We ran PBEsol on AuZrCl6 (space group No. 2) (remark: doubtful: it includes the strain energy of another functional's geometry) and found that its formation energy per atom is -1.18 eV per atom. When Tb2Te3 (space group Fddd) is calculated with r²SCAN, the formation energy per atom is -1.70 eV per atom. When La3RuSi3 (space group C2/m) is calculated with r²SCAN, the formation energy per atom is -0.79 eV per atom. We ran HSE06 on VNbZrGe6 (space group No. 3) and found that its formation energy per atom is -0.37 eV per atom. We ran r²SCAN on FeNd4OS6 (space group No. 186) and found that its formation energy per atom is -2.25 eV per atom. We ran PBEsol on Na2KAs (space group No. 160) and found that its formation energy per atom is -0.33 eV per atom. When Ta2MgO6 (space group No. 12) is calculated with LDA (remark: doubtful: it includes the strain energy of another functional's geometry), the formation energy per atom is -3.12 eV per atom. We ran r2SCAN+rVV10 on CsTaW3Te2S6 (space group P-6m2) and found that its formation energy per atom is -0.92 eV per atom.